{"compound": "Nb5Sb4 (110) surface", "space_group": "I4/m", "method": "RPBE", "DFT (RPBE) adsorption energy for H* [eV]": 0.31}
{"compound": "Cu6Ge", "space_group": "R-3m", "method": "RPBE", "remark": "relaxed again to a volume 8% larger than its try's", "DFT (RPBE) adsorption energy for H* [eV]": -0.10}
{"compound": "LiCoGa2 (111) surface", "space_group": "Fm-3m", "system": "slab: large", "method": "RPBE", "DFT (RPBE) adsorption energy for H* [eV]": -0.32, "energy of adsorption of CH3 (GGA-RPBE) [eV]": 0.80, "DFT-RPBE adsorption energy of atomic hydrogen minus that of CH3 [eV]": -1.12}
{"compound": "KNi10Ge5 (001) surface", "space_group": "P4/m", "method": "RPBE", "DFT (RPBE) adsorption energy for H* [eV]": -0.07}